Within PET-OMat-S (machine-learned potential), cubic BaCuTiH6 (F-43m) is found to have a volume of the unit cell of 458.3 Å³ and a number of formula units Z of 4. Within r2SCAN meta-GGA, orthorhombic SrIn4 (Imma) is found to have a volume of the unit cell of 560.4 Å³, a number of formula units Z of 4 and a volume per atom of 28.02 Å³. rhombohedral Ba3Mn2O8 (R-3m) was studied in SevenNet-l3i5 (machine-learned potential), where its volume of the unit cell (hexagonal axes, 39 atoms) equals 636.7 Å³. MgZrO3 (R-3) was studied in MACE-MPA-0 (machine-learned potential), where its volume of the unit cell (hexagonal axes) equals 362.3 Å³, its number of formula units Z equals 6 and its volume per atom equals 12.08 Å³. triclinic RbHg2NpBr8 (P-1) was studied in r2SCAN+rVV10, where its volume of the unit cell (Z = 1) equals 421.0 Å³ and its volume per atom equals 35.08 Å³. Within DFT (PBEsol), orthorhombic Ir3Zn (Cmmm) is found to have a volume of the unit cell of 111.1 Å³ and a number of atoms in the cell of 8. rhombohedral WS2 (R3m) was studied in HSE06+D3, where its volume of the unit cell (hexagonal axes, 9 atoms) equals 150.6 Å³ and its volume per atom equals 16.73 Å³. trigonal BeZn2Te3 (P3m1) was studied in rev-vdW-DF2, where its volume of the unit cell (Z = 1) equals 160.5 Å³. Within DFT (PBEsol), cubic Mg2Sc6C (Fm-3m) is found to have a volume of the unit cell (Z = 4) of 766.2 Å³. hexagonal Rb6MgS4 (P63mc) was studied in r2SCAN+rVV10, where its volume of the unit cell (22 atoms) equals 719.6 Å³. Within r2SCAN+rVV10, trigonal Na2BaHgTe2 (P-3m1) is found to have a volume of the unit cell (Z = 1) of 191.0 Å³ and a volume per atom of 31.83 Å³. Within r2SCAN meta-GGA, MgZn3O4 (Cm) is found to have a volume of the unit cell of 189.0 Å³ and a number of formula units Z of 2.